First-principles data

DFT-PBEsol predicts that a 2D sheet of WSO₆ (remark: doubtful) has an electron work function of 9.2 eV. DFT-r2SCAN gives the Ti₇P₄(201̄) surface (space group C2/m) (outermost layer half a plane of Ti, subsurface P) an electron work function of 3.6 eV. DFT-r2SCAN gives the PdP₃(100) surface (space group Im3̄) (outermost layer P, subsurface P and Pd) an electron work function of 5.6 eV. DFT-r2SCAN gives the AgSrP(0001) surface (space group P6₃/mmc) (outermost layer half a plane of Sr, subsurface AgP) (remark: The ionisation energy lies outside the usual range, so it may be wrong) an electron work function of 1.6 eV. DFT-r2SCAN predicts that the Cu₂HfSc(110) surface (space group Fm3̄m) has an electron work function of 3.8 eV. DFT-r2SCAN predicts that the AlRe₂Ti(311) surface (space group Fm3̄m) has an electron work function of 4.0 eV. DFT-r2SCAN gives the (110) surface of ZrSb2 (space group Pnnm) (ending in Sb over 2 Sb) an electron work function of 4.8 eV. DFT-r2SCAN gives the GaPd₅As(001) surface (space group P4/mmm) an electron work function of 5.2 eV.